DFT results

| formula | space group | theory | result |
|---|---|---|---|
| Rb3Y2PuO6 | C2/m | r²SCAN shifted to the HSE06 gap | n(589 nm) at 29° from c 1.87; index of refraction at 589 nm along a principal axis tilted 11° from a 1.98; real part of the refractive index for E ∥ b at 589 nm 1.99 |
| C10H18N8NiO2 | P-1 | r²SCAN+rVV10 shifted to the HSE06 gap | n(589 nm) at 28° from c 1.58; refractive index at 589 nm in a direction 19° from the b axis 1.92; index of refraction at 589 nm along a principal axis tilted 40° from a 2.11 |
| RbCdPO4 | P21/m | r²SCAN shifted to the HSE06 gap | n(589 nm) at 28° from c 1.64; real part of the refractive index for E ∥ b at 589 nm 1.65; index of refraction at 589 nm along a principal axis tilted 10° from a 1.68 |
| C12S2Cl10 | C2/c | r²SCAN+rVV10 shifted to the HSE06 gap | refractive index at 589 nm approximately along c* 1.74; real part of the refractive index for E ∥ b at 589 nm 2.14; index of refraction at 589 nm along a principal axis tilted 9° from a 2.16 |